DFT-r2SCAN predicts that Ta2Fe3Co (P63/mmc) has an E_hull of 44 meV atom⁻¹, a cohesive energy of 5.87 eV atom⁻¹, a density of states at the Fermi level of 1.00 per eV per atom, a Sommerfeld constant without mass enhancement of 14.16 mJ/(mol K²), a calculated density of 12.2 g/cm3 and a SOC-corrected formation energy of -0.099 eV atom⁻¹.

PBEsol+DMFT predicts that Fe6SiGe2 (P-62m) has a Sommerfeld coefficient γ of 229.41 mJ/(mol K²).

PBEsol+DMFT gives TaNbCr4C4N2 (Imm2) a Sommerfeld coefficient γ of 9.29 mJ/(mol K²).

DFT-r2SCAN gives Ti5Sn2 (C2/m) an E_hull of 32 meV atom⁻¹, a cohesive energy of 4.61 eV atom⁻¹, a density of states at the Fermi level of 0.73 per eV per atom, a Sommerfeld constant without mass enhancement of 12.04 mJ/(mol K²), a calculated density of 6.20 g/cm3 and a SOC-corrected formation energy of -0.329 eV atom⁻¹.

DFT-r2SCAN predicts that Mn2C (P-31m) has an E_hull of 37 meV atom⁻¹, a cohesive energy of 4.73 eV atom⁻¹, a density of states at the Fermi level of 0.58 per eV per atom, a Sommerfeld constant without mass enhancement of 4.08 mJ/(mol K²) and a calculated density of 6.50 g/cm3.

DFT-r2SCAN gives La6Ag5In (Cmmm) an E_hull of 13 meV atom⁻¹, a cohesive energy of 3.68 eV atom⁻¹, a density of states at the Fermi level of 0.79 per eV per atom, a Sommerfeld constant without mass enhancement of 22.3 mJ/(mol K²) and a calculated density of 7.27 g/cm3.

PBEsol+DMFT gives Zr2Nb4C3 (P-3m1) a Sommerfeld coefficient γ of 18.639 mJ/(mol K²).

PBEsol+DMFT predicts that TaWNb2P4 (Fmm2) (lattice parameters set to TaWMo2P4 values) has a Sommerfeld coefficient γ of 6.392 mJ/(mol K²).

DFT-r2SCAN predicts that ZrRhSi3 (Cmmm) has an E_hull of 45 meV atom⁻¹, a cohesive energy of 5.72 eV atom⁻¹, a density of states at the Fermi level of 0.29 per eV per atom, a Sommerfeld constant without mass enhancement of 3.45 mJ/(mol K²) and a calculated density of 5.68 g/cm3.

DFT-r2SCAN predicts that La4AuGa (P21/m) has an E_hull of 85 meV atom⁻¹, a cohesive energy of 4.14 eV atom⁻¹, a density of states at the Fermi level of 0.96 per eV per atom, a Sommerfeld constant without mass enhancement of 13.50 mJ/(mol K²), a calculated density of 7.49 g/cm3 and a SOC-corrected formation energy of -0.488 eV atom⁻¹.

PBEsol+DMFT gives Ti2O (P42/mnm) a Sommerfeld coefficient γ of 5.295 mJ/(mol K²).

DFT-r2SCAN gives WMnRhIr (Pmmm) an E_hull of 138 meV atom⁻¹, a cohesive energy of 6.16 eV atom⁻¹, a density of states at the Fermi level of 0.85 per eV per atom, a Sommerfeld constant without mass enhancement of 7.96 mJ/(mol K²), a calculated density of 15.8 g/cm3 and a SOC-corrected formation energy of -0.220 eV atom⁻¹.

PBEsol+DMFT predicts that TiNiC (P-62m) has a Sommerfeld coefficient γ of 1.641 mJ/(mol K²).

DFT-r2SCAN predicts that Y2PdPt4Al3 (P-4m2) has an E_hull of 96 meV atom⁻¹, a cohesive energy of 5.70 eV atom⁻¹, a density of states at the Fermi level of 0.37 per eV per atom, a Sommerfeld constant without mass enhancement of 8.6 mJ/(mol K²), a calculated density of 10.42 g/cm3 and a SOC-corrected formation energy of -1.098 eV atom⁻¹.

PBEsol+DMFT gives Co3PO8 (R-3m) (at 20 GPa) a Sommerfeld coefficient γ of 100.32 mJ/(mol K²).

PBEsol+DMFT gives VHfTaC3 (Imm2) a Sommerfeld coefficient γ of 6.558 mJ/(mol K²).